DFT results

With r²SCAN, we obtain for rhombohedral ordered CdS0.6Se0.4 (No. 160) (remark: doubtful) a c-axis phonon thermal conductivity κph at T = 300 K of 5.305 W/m·K. Calculations on rhombohedral ordered Sn0.2Ge0.2Si0.6 (No. 160) with GGA-PBEsol (remark: doubtful) yield a c-axis phonon thermal conductivity κph at T = 300 K of 16.21 W/m·K.